Calculated properties

compound & symmetry & theory & result \\
\hline
AlYLi2Se2S2 & C2, No. 5 & MACE-MPA-0 (machine-learned potential) & unit cell volume (Z = 2) 391.2 Å³ \\
Na2Mn3GaO8 & C2/c & PBE+U & unit cell volume (Z = 4) 647.4 Å³; volume per atom 11.56 Å³ \\
Ga4Co6FeMn & I4/mmm, No. 139 & SevenNet-0 (machine-learned potential) & unit cell volume (24 atoms) 283.3 Å³ \\
rutile IrO2 & - & r²SCAN+rVV10 & cell volume (6 atoms) 63.18 Å³ \\
Al3Co4Si & P4/mmm, No. 123 & PET-OMat-S (machine-learned potential) & unit cell volume (8 atoms) 91.03 Å³ \\
EuZn2Ge2 & P4/nmm & DFT-r2SCAN & unit cell volume (10 atoms) 195.0 Å³; volume per atom 19.50 Å³ \\
FeCoMn2 & Fm-3m & revPBE & cell volume 187.0 Å³; number of atoms in the cell 16 \\
Ru10SiGe & C2/m & DFT-PBEsol & unit cell volume (24 atoms) 322.3 Å³ \\
RhNiHf2 & P4/mmm, No. 123 & DFT-r2SCAN & unit cell volume (Z = 1) 65.63 Å³; volume per atom 16.41 Å³ \\
Au4BC & P4/mmm, No. 123 & OFR2 & unit-cell volume (Z = 1) 89.31 Å³; volume per atom 14.88 Å³ \\
Pt3Si4 & C2/m, No. 12 & DFT-PBEsol & conventional cell volume 221.6 Å³; number of formula units Z 2 \\
Ba6Se3TeS2 & C2/m, No. 12 & PET-OMat-S (machine-learned potential) & unit cell volume (24 atoms) 895.4 Å³; volume per atom 37.31 Å³ \\
L12 NbRu3 & Pm-3m & DFT-r2SCAN & volume of the unit cell (4 atoms) 58.04 Å³; volume per atom 14.51 Å³ \\
Ti3Sc2N4 & P-3m1, No. 164 & optPBE-vdW & cell volume 102.8 Å³; number of formula units Z 1; volume per atom 11.42 Å³ \\
CsRbBi2S4 & C2 & rev-vdW-DF2 & unit cell volume (16 atoms) 552.9 Å³; volume per atom 34.55 Å³ \\
W2Fe3Co & R-3m & DFT-r2SCAN & volume of the unit cell (hexagonal axes) 227.7 Å³; number of atoms in the cell 18; volume per atom 12.65 Å³ \\
In3Au2Li3 & R3m, No. 160 & DFT-r2SCAN & conventional cell volume (hexagonal axes, 24 atoms) 432.0 Å³ \\
Mn2C & P6_3/mmc, No. 194 & DFT-r2SCAN & cell volume V 52.10 Å³; number of atoms in the cell 6 \\
RuMoNb4 & P4/mmm, No. 123 & DFT-r2SCAN & cell volume V (6 atoms) 100.9 Å³ \\
CoSrGe2 & R-3m, No. 166 & DFT-PBEsol & unit cell volume (hexagonal axes, Z = 3) 233.2 Å³ \\
Sn9C & R3m, No. 160 & HISS & unit cell volume (hexagonal axes) 921.3 Å³; number of atoms in the cell 30 \\
MgLaLuO4 & I4mm & DFT-r2SCAN & unit-cell volume 175.7 Å³; number of atoms in the cell 14 \\
Ta2HfN4H2 & R-3m, No. 166 & DFT-PBEsol & cell volume (hexagonal axes) 259.7 Å³; number of formula units Z 3 \\
half-Heusler NiTiSi & - & DFT-PBEsol & cell volume 168.2 Å³; number of atoms in the cell 12 \\
Co4CrTi & F-43m, No. 216 & MACE-MPA-0 (machine-learned potential) & conventional cell volume (24 atoms) 293.8 Å³ \\
Pd2AgCu3 & P4/mmm & DFT (LDA) & unit cell volume 77.38 Å³; number of atoms in the cell 6 \\
ferroelectric NaNO2 & - & rVV10 & conventional cell volume 104.2 Å³; number of formula units Z 2 \\
MnCuAl & P4/nmm & HSE12 & unit cell volume 71.35 Å³; number of formula units Z 2 \\
SnSi2Ge3 & Cm, No. 8 & RPBE & conventional cell volume 303.1 Å³; number of atoms in the cell 12 \\
RuIr4Pd2Hg2CdGa6 & Pmm2 & DFT-r2SCAN & unit cell volume (16 atoms) 248.8 Å³ \\
Sn2AuSiAs3 & P1, No. 1 & r²SCAN+rVV10 & unit cell volume 1617 Å³; number of atoms in the cell 70 \\
SnCa2Se4 & Pbam, No. 55 & DFT-PBEsol & conventional cell volume 356.5 Å³; number of atoms in the cell 14 \\